DFT results

Calculations on CaRu2AsP (space group No. 107) with r²SCAN yield an imaginary dielectric function ε2 (interband only) at 0.5 eV of 12, an imaginary dielectric function ε2 (interband only) at 0.75 eV of 15, an imaginary dielectric function ε2 (interband only) at 1 eV of 14, an imaginary dielectric function ε2 (interband only) at 1.25 eV of 16, an imaginary dielectric function ε2 (interband only) at 1.5 eV of 14 and an imaginary dielectric function ε2 (interband only) at 2 eV of 17.
Calculations on L21 Ni2ZrIn with r²SCAN yield an imaginary dielectric function ε2 (interband only) at 3 eV of 14 and an imaginary dielectric function ε2 (interband only) at 5 eV of 9.5.
With r²SCAN, we obtain for ZrCd3 (space group No. 221) an imaginary dielectric function ε2 (interband only) at 0.5 eV of 50, an imaginary dielectric function ε2 (interband only) at 0.75 eV of 30, an imaginary dielectric function ε2 (interband only) at 1 eV of 31, an imaginary dielectric function ε2 (interband only) at 1.25 eV of 20, an imaginary dielectric function ε2 (interband only) at 1.5 eV of 14 and an imaginary dielectric function ε2 (interband only) at 2 eV of 11.
Calculations on V6NiGa (space group Pm-3) with r²SCAN yield an imaginary dielectric function ε2 (interband only) at 3 eV of 18 and an imaginary dielectric function ε2 (interband only) at 5 eV of 9.5.